Simulation summary

At the DFT (PBEsol) level, BaPdSiGe2 [Fmm2] shows a unit cell volume of 408.6 Å³, a number of formula units Z of 4 and a volume per atom of 20.43 Å³.
At the DFT (PBEsol) level, AuSrP [No. 36] shows a unit cell volume of 286.0 Å³ and a number of formula units Z of 4.
At the PET-OMAD-S (machine-learned potential) level, CaAuAs [Amm2] shows a unit cell volume (Z = 2) of 132.9 Å³.
According to PET-OMat-S+D3(BJ) (machine-learned potential), SrBaSeTe [R3m] has a unit cell volume (hexagonal axes) of 433.4 Å³, a number of formula units Z of 3 and a volume per atom of 36.11 Å³.
At the BEEF-vdW level, RuNi2Mo [No. 123] shows a unit cell volume of 51.83 Å³ and a number of formula units Z of 1.
According to DFT (r2SCAN), YNb3P6O24 [No. 146] has a unit cell volume (hexagonal axes, Z = 3) of 1494 Å³.
According to DFT (r2SCAN), MoBO3 [No. 167] has a unit cell volume (hexagonal axes, Z = 6) of 300.6 Å³ and a volume per atom of 10.02 Å³.
At the BEEF-vdW level, SrBa2H3O3Br3 [No. 146] shows a unit cell volume (hexagonal axes, 36 atoms) of 816.0 Å³.
According to DFT (PBEsol), InTl3C3 [P-6m2] has a unit cell volume of 135.9 Å³ and a number of atoms in the cell of 7.
At the r2SCANh level, OsSn7Ga16O32 [No. 8] shows a unit cell volume (Z = 2) of 1640 Å³ and a volume per atom of 14.64 Å³.
At the DFT (PBEsol) level, HfCdMg2 [P4/mmm] shows a unit cell volume (Z = 1) of 81.75 Å³.
According to hybrid DFT (HSE06), AuEr [No. 221] has a unit cell volume of 44.90 Å³, a number of formula units Z of 1 and a volume per atom of 22.45 Å³.
According to r2SCAN+rVV10, SiPCl [No. 156] has a unit cell volume (Z = 1) of 67.62 Å³ and a volume per atom of 22.54 Å³.
At the DFT (r2SCAN) level, Cs2AuScH6 [Cm] shows a unit cell volume of 448.2 Å³ and a number of atoms in the cell of 20.
At the r2SCAN+U level, Ni4LiO4F [No. 12] shows a unit cell volume of 363.6 Å³ and a number of formula units Z of 4.
According to r2SCAN+D3(BJ), C16H2Br2F10N4 [No. 2] has a unit cell volume (Z = 1) of 415.2 Å³.
According to hybrid DFT (HSE06), ZrGeO4 [No. 125] has a unit cell volume of 122.9 Å³, a number of formula units Z of 2 and a volume per atom of 10.24 Å³.
According to r2SCAN+rVV10, LiSiO [No. 164] has a unit cell volume of 75.96 Å³ and a number of atoms in the cell of 6.
At the DFT (r2SCAN) level, PtY2CaO6 [No. 14] shows a unit cell volume of 253.2 Å³ and a number of formula units Z of 2.
According to HSEsol, In16PbSe7S16 [No. 1] has a unit cell volume of 1202 Å³ and a number of formula units Z of 1.
According to DFT (PBE), SrSnTi2S6 [P4/mmm] has a unit cell volume of 216.1 Å³, a number of atoms in the cell of 10 and a volume per atom of 21.61 Å³.
According to MACE-MPA-0+D3(BJ) (machine-learned potential), Sb6Se4Te5 [No. 12] has a unit cell volume of 884.3 Å³ and a number of atoms in the cell of 30.
At the DFT (r2SCAN) level, BaB2F8 [No. 12] shows a unit cell volume of 277.4 Å³, a number of formula units Z of 2 and a volume per atom of 12.61 Å³.
At the DFT (PBEsol) level, Rb2Cd2OSeS [P-1] shows a unit cell volume of 360.0 Å³, a number of atoms in the cell of 14 and a volume per atom of 25.71 Å³.